Calculated properties

Compound & Symmetry & Case & Theory & Remark & Result \\
\hline
WNiP$_2$ & P6$_3$/mmc & mobile electrons & r²SCAN with spin–orbit coupling & The undoped crystal's own electrons and holes change the coefficient by 10 μV/K or more up to 10²¹ per cm³ at 300 K, up to 10²¹ at 600 K and up to 10²¹ at 900 K, and the second set's often at heavier doping and lower temperature too. Those values hang on the overlap, and on giving electrons and holes the same relaxation time. r2SCAN can close a real gap. HSE06 gives these bands no gap & thermoelectric power (TEP) at 600 K with doping of 1e+18 per cubic centimetre -5 μV/K; thermoelectric power (TEP) at 600 K with doping of 1e+19 per cubic centimetre -5 μV/K; thermoelectric power (TEP) at 600 K with doping of 1e+20 per cubic centimetre -5 μV/K \\
Sr$_3$AlO$_4$F & I4/mcm & holes & r²SCAN with spin–orbit coupling & - & thermoelectric power (TEP) at 600 K with doping of 1e+18 per cubic centimetre 765 μV/K; thermoelectric power (TEP) at 600 K with doping of 1e+19 per cubic centimetre 567 μV/K; thermoelectric power (TEP) at 600 K with doping of 1e+20 per cubic centimetre 369 μV/K; thermoelectric power (TEP) at 600 K with doping of 1e+21 per cubic centimetre 176 μV/K \\